DFT results

LiAg3HfSe4 (P-43m) / r2SCAN+rVV10 / cell volume: 231.0 Å³ / number of formula units Z: 1
HfGeSiO6 (P2) / MACE-MPA-0 (machine-learned potential) / unit-cell volume: 164.3 Å³ / number of formula units Z: 1 / volume per atom: 18.25 Å³
monoclinic CuTi$_{2}$P$_{3}$O$_{12}$ (Cc) / r2SCAN+U / volume of the conventional unit cell: 907.9 Å³ / number of atoms in the cell: 72 / volume per atom: 12.61 Å³
triclinic ReTe$_{2}$Cl$_{12}$ (P$\bar{1}$) / r2SCAN+rVV10 / unit cell volume: 401.3 Å³ / number of formula units Z: 1